{"compound": "HfTiSi2O8", "space_group": "I-4m2", "method": "PET-OMat-S+D3(BJ) (machine-learned potential)", "unit-cell volume [Å³]": 248.1, "number of atoms in the cell": 24}
{"compound": "Ag3O16S4", "space_group": "P-1, no. 2", "method": "r²SCAN", "unit cell volume (23 atoms) [Å³]": 325.2}
{"compound": "Pd4SiGe3", "space_group": "Pmm2", "method": "LDA", "cell volume [Å³]": 151.4, "number of formula units Z": 1}
{"compound": "GaFeTa2O8", "space_group": "Cm", "method": "HSE", "unit cell volume [Å³]": 302.7, "number of formula units Z": 2, "volume per atom [Å³]": 12.61}
{"compound": "YNi4Cu", "space_group": "F-43m", "method": "GGA-PBEsol", "unit cell volume [Å³]": 310.2, "number of formula units Z": 4}
{"compound": "Ir5Ta", "space_group": "C2/m, no. 12", "method": "HSE", "unit-cell volume [Å³]": 174.1, "number of formula units Z": 2}
{"compound": "AsCHfTi", "space_group": "P-6m2, no. 187", "method": "r²SCAN", "unit cell volume [Å³]": 116.8, "number of atoms in the cell": 8}
{"compound": "Nd2Ni7P4", "space_group": "Pmn21, no. 31", "method": "r²SCAN", "volume of the unit cell (Z = 2) [Å³]": 357.5, "volume per atom [Å³]": 13.75}
{"compound": "GeO6PbSi", "space_group": "P2, no. 3", "method": "GGA-PBE", "conventional cell volume [Å³]": 163.0, "number of formula units Z": 1}
{"compound": "TiO2 (titania)", "space_group": "Pnnm, no. 58", "method": "r²SCAN", "unit cell volume [Å³]": 209.7, "number of formula units Z": 6}
{"compound": "MgSc2Hf", "space_group": "P4/mmm", "method": "SCAN", "conventional cell volume [Å³]": 92.09, "number of atoms in the cell": 4}
{"compound": "GaHfInTi", "space_group": "P4mm, no. 99", "method": "r²SCAN", "unit cell volume (4 atoms) [Å³]": 73.83}